Computed values

Q: What does GFN1-xTB (tight binding) give for In2Ga3P4As (No. 160)?
A: The cell volume per atom is 24 Å³ per atom.